CaAg2Sn3 (P6/mmm) was studied in MACE-MPA-0 (machine-learned potential), where its volume of the unit cell equals 158.8 Å³ and its number of formula units Z equals 1.

Li4PdCdAl2 (R3m) was studied in PET-OMAD-S (machine-learned potential), where its conventional cell volume (hexagonal axes) equals 361.5 Å³ and its number of atoms in the cell equals 24.

Within DFT-PBEsol, Cs2SnI3Br (I4mm) is found to have a volume of the unit cell of 692.5 Å³ and a number of atoms in the cell of 14.

Within r2SCAN+U, CoFeGaO4 (P4122, No. 91) is found to have a volume of the unit cell of 293.4 Å³, a number of atoms in the cell of 28 and a volume per atom of 10.48 Å³.

CaPd6Ag5 (Immm) was studied in DFT-r2SCAN, where its unit cell volume (24 atoms) equals 398.2 Å³.

VHfCN (R3m, No. 160) was studied in CHGNet 0.3.0 (machine-learned potential), where its volume of the conventional unit cell (hexagonal axes, Z = 3) equals 125.8 Å³.

orthorhombic Cu2GeSe3 was studied in r2SCAN+rVV10, where its unit cell volume (12 atoms) equals 255.1 Å³.

BaZnP2O7 (P-1, No. 2) was studied in PBE0, where its volume of the conventional unit cell equals 294.1 Å³, its number of formula units Z equals 2 and its volume per atom equals 13.37 Å³.

Within r2SCAN+rVV10, CsPdCl3 (Ibam, No. 72) is found to have a volume of the conventional unit cell (Z = 8) of 1191 Å³.

stannite Cu2ZnSiTe4 (I-42m) was studied in BLYP+D3(BJ)-ATM, where its unit-cell volume (Z = 2) equals 420.0 Å³.

Within DFT-PBEsol, TeS (P63/mmc, No. 194) is found to have a unit-cell volume (4 atoms) of 87.97 Å³.

Within DFT-r2SCAN, GaAl (P3m1, No. 156) is found to have a cell volume V of 67.00 Å³ and a number of formula units Z of 2.

Within DFT-r2SCAN, ordered Hf1.5Ti0.5CS (P-3m1, No. 164) is found to have a cell volume (16 atoms) of 227.7 Å³.

Fe2CuCo2NiCd2 (P-4m2) was studied in DFT-PBEsol, where its volume of the unit cell (8 atoms) equals 102.2 Å³.

Ge2CO2 (I-4m2, No. 119) was studied in PBE+D3, where its unit-cell volume (10 atoms) equals 123.7 Å³.

Within DFT-PBEsol, Cs2CrF6 (Fm-3m, No. 225) is found to have a volume of the unit cell (36 atoms) of 705.3 Å³.

Mg3BAsO3 (P63/mmc, No. 194) was studied in PET-OMAD-S+D3(BJ) (machine-learned potential), where its volume of the conventional unit cell (16 atoms) equals 209.0 Å³.

Within DFT-r2SCAN, body-centered cubic Pb is found to have a volume of the unit cell of 61.94 Å³, a number of atoms in the cell of 2 and a volume per atom of 30.97 Å³.

Within PET-OMat-S (machine-learned potential), NbRuCo (Imma, No. 74) is found to have a volume of the conventional unit cell of 170.5 Å³ and a number of formula units Z of 4.

ordered Hf0.25Zr0.75Pd2 (Immm, No. 71) was studied in DFT-PBEsol, where its cell volume (24 atoms) equals 400.3 Å³.

Pb3SnTe4 (Cmmm) was studied in DFT-PBEsol, where its volume of the unit cell (16 atoms) equals 526.1 Å³.

Within DFT-PBEsol, Zn3CdO4 (Pmmm, No. 47) is found to have a cell volume of 84.45 Å³ and a number of formula units Z of 1.

Within DFT-r2SCAN, LaFeMoO6 (P21/m) is found to have a unit cell volume of 234.5 Å³, a number of formula units Z of 2 and a volume per atom of 13.03 Å³.

Hf4ZrSc3Al12 (P1, No. 1) was studied in PET-OMat-S (machine-learned potential), where its volume of the conventional unit cell (Z = 1) equals 374.0 Å³.